Computed values

| formula | space group | theory | result |
|---|---|---|---|
| AlBAs₂ | P4̄m2 | PET-MAD-S 1.6 (machine-learned potential) | unit cell volume (4 atoms) 72.73 Å³; volume per atom 18.18 Å³ |
| FeMn₂Sn₂ | Pnma | PBE | unit cell volume 331.0 Å³; number of atoms in the cell 20; volume per atom 16.55 Å³ |